DFT results

1. RuYO$_{4}$ (P2$_{1}$/c, no. 14): r2SCAN shifted to the HSE06 gap zero-frequency electronic refractive index 2.74, electronic contribution to the dielectric constant 7.48, index of refraction at 589 nm 3.39, double refraction at long wavelengths 0.206, refractive-index anisotropy at 589 nm 0.432, direct-transition absorption onset at α = 1 × 10⁴ cm⁻¹ 1.97 eV
2. ZnNi$_{6}$Zr$_{2}$ (C2/m, no. 12): DFT-r2SCAN interband part of Im ε(ω) at a photon energy of 0.5 eV 113, interband part of Im ε(ω) at a photon energy of 0.75 eV 65, interband part of Im ε(ω) at a photon energy of 1 eV 53, interband part of Im ε(ω) at a photon energy of 1.25 eV 45, interband part of Im ε(ω) at a photon energy of 1.5 eV 34, interband part of Im ε(ω) at a photon energy of 2 eV 20
3. Ga$_{3}$Ni$_{2}$Ca$_{2}$ (C2/m, no. 12): DFT-r2SCAN stiffness coefficient c$_{46}$ 2.0 GPa
4. Ag$_{8}$Sb (I4/mmm, no. 139), (110) slab, 12.3 Å film: HSEsol electronic DOS in a window of about ±0.2 eV centered on the Fermi energy 0.257 states/eV per atom
5. Co$_{3}$Ni$_{2}$Pt (P4/mmm, no. 123): DFT-r2SCAN formation energy per atom 0.00 eV/atom
6. monoclinic MgGeO$_{3}$(11$\bar{1}$) covered by trigonal PtSe$_{2}$(0001): r2SCAN+rVV10 with HSE06 band edges (remark: this method failed a lab check: a barrier's change between two metals on one substrate) Φ$_{Bn}$ 3.41 eV, Φ$_{Bp}$ 1.18 eV
7. β-silicon nitride, Zr$_{\mathrm{i}}$ diffusion, 2+ charge state, unpaired electrons: 2: RPA+ on HSE06's orbitals (remark: this method missed its lab check) diffusion barrier along [0 0 1] 0.70 eV
8. rubidium tetraperoxoniobate (I$\bar{4}$2m, no. 121): DFT-HSE06 electronic contribution to the dielectric constant 2.59, n 1.61, n$_{max}$ − n$_{min}$ 0.006, sub-bandgap reflectance 0.054, high-frequency polarizability α$_{∞}$ 16.6 Å³ per formula unit
9. Fe2Co2Ge (R-3m): DFT-PBEsol lowest optical phonon frequency at Γ (imaginary shown as negative) 189.0 cm-1
10. Al$_{4}$NiCa$_{2}$Si$_{2}$ (I4/mmm, no. 139): DFT-r2SCAN mean ε2 over 800–2500 nm (interband only, no Drude term) 13
11. BaSrMnSe3 (Pnma), (100) surface, ending in Ba over Se: r2SCAN+rVV10 outward relaxation of surface Ba atoms relative to the slab center -0.36 Å
12. antiperovskite Sr$_{3}$GeO (Pnma, no. 62): r2SCAN+rVV10 energy separation ΔE to the next valence band 0.00 eV
13. Mg$_{7}$Ba$_{6}$F$_{26}$ (Immm, no. 71), hole-type charge carriers: HSE06+SOC (remark: The holes are so heavy that they may hop rather than move in bands, which the calculation assumes) absolute Seebeck coefficient S(T = 300 K) at doping level N = 1e+18 cm⁻³ 706 uV/K, absolute Seebeck coefficient S(T = 300 K) at doping level N = 1e+19 cm⁻³ 508 uV/K, absolute Seebeck coefficient S(T = 300 K) at doping level N = 1e+20 cm⁻³ 309 uV/K, absolute Seebeck coefficient S(T = 300 K) at doping level N = 1e+21 cm⁻³ 104 uV/K
14. Ga$_{2}$Pd$_{4}$FeMn (P4/mmm, no. 123): DFT-r2SCAN zz component of the Pd electric-field-gradient tensor in its principal axis system 0.80 ×10²¹ V/m², EFG asymmetry (Pd) 0.65, abs(C$_{Q}$) for Pd 12.7 MHz, highest ν$_{NQR}$(Pd) 3.57 MHz
15. Mg2CuGaSe4 (I-42m), +2.4% uniaxial strain along [110], other dimensions held: DFT-PBEsol lowest optical phonon frequency at Γ (imaginary shown as negative) 63.88 cm-1
16. type-II clathrate silicon: DFT-HSE06 calculated VBM–CBM gap 1.98 eV [expt.: Si (diamond-type): band gap = 1.1 eV (indirect)]
17. HgHf$_{2}$ (I4/mmm, no. 139): DFT-r2SCAN interband part of Im ε(ω) at a photon energy of 3 eV 21, interband part of Im ε(ω) at a photon energy of 5 eV 8.1
18. MgZnCoF6 (P-31c): r2SCAN+U vibrational free energy F$_{vib}$ at T = 50 K 52 meV atom⁻¹, vibrational free energy F$_{vib}$ at T = 100 K 51 meV atom⁻¹, vibrational free energy F$_{vib}$ at T = 200 K 41 meV atom⁻¹, vibrational free energy F$_{vib}$ at T = 298 K 22 meV atom⁻¹, vibrational free energy F$_{vib}$ at T = 600 K -74 meV atom⁻¹, vibrational free energy F$_{vib}$ at T = 1000 K -258 meV atom⁻¹
19. normal spinel magnesium aluminate, +2% uniaxial strain along [110]: DFT-HSE06 calculated VBM–CBM gap 7.01 eV
20. Re$_{2}$Mo$_{2}$ScC$_{4}$ (P$\bar{3}$m1, no. 164), along: 0 0 1: DFT-r2SCAN ideal tensile strength in the [001] direction 57.2 GPa, strain at ultimate tensile strength (UTS) 13 %
21. potassium metaarsenate (Pbcn, no. 60): DFT-HSE06 calculated VBM–CBM gap 5.32 eV
22. zinc metagermanate ilmenite, O monovacancy: r2SCAN with HSE06 band edges (remark: further charges may be stable) transition level (0/2+) above E$_{v}$ 3.07 eV, transition level (0/2+) below E$_{c}$ 1.35 eV
23. Zn$_{6}$Ti$_{5}$Zr (Immm, no. 71): DFT-r2SCAN resistivity–mean free path product along the worst axis 87.8 ×10⁻¹⁶ Ω m²
24. FeMg$_{2}$BiO$_{6}$ (R3, no. 146): r2SCAN+U and HSE06 highest longitudinal-optic (LO) polar mode frequency 667 cm-1